Computed values

- Cu3MoS4 (P-43m, #215), T = 600 K: r²SCAN frequency below which heat is carried (50%) 37 cm-1, frequency below which heat is carried (90%) 80 cm-1
- La5PtSb2 (Pbam): r²SCAN+rVV10 interband ε2 (0.5 eV) 83, interband ε2 (0.75 eV) 61, interband ε2 (1 eV) 29, interband ε2 (1.25 eV) 19, interband ε2 (1.5 eV) 14, interband ε2 (2 eV) 11
- TlSbF6 (R-3m, #166): r²SCAN shifted to the HSE06 gap refractive index at 589 nm (across c) 1.59, refractive index at 589 nm (along c) 1.60
- chernovite-(Y) (YAsO4): GGA-PBE formation energy -2.38 eV/atom
- CuAg6Zn5 (Immm, #71): r²SCAN states at the Fermi level per eV per atom of its element (Cu 3d) 0.073, states at the Fermi level per eV per atom of its element (Ag 4d) 0.039, states at the Fermi level per eV per atom of its element (Zn 3d) 0.005
- SrTa4O11 (P6_322, #182), external pressure of 12 GPa: ωB97X calculated smallest direct gap 10.61 eV
- amorphous O0.6667Ti0.3333, aluminum substitutional on titanium (Al_Ti): HSE (remark: this method failed its lab check; a learned potential made the glass) standard deviation over sites of the transition level above valence band (0/-1) 0.19 eV
- ZnIn2SnP4 (I-42m): HSE calculated least direct gap 1.52 eV